Computed values

Calculations on LiCu5I6 in P3m1, #156 with r2SCAN+rVV10 yield a first-neighbor distance r(Cu–I) of 2.57 Å and a first-neighbor distance r(Li–I) of 2.61 Å.
With r2SCAN+rVV10, we obtain for the (101) surface of Ca3Se2S in Cc an E_surf of 0.61 J/m^2.
With hybrid DFT (HSE06), we obtain for RbVP2S7 in C2, #5 a calculated minimum vertical gap between the valence and conduction bands of 2.45 eV.
With hybrid DFT (HSE06), we obtain for a disordered solid solution of ZnSn0.625Ge0.375P2 in I-42d, #122 a calculated SOC-corrected band gap of 1.74 eV.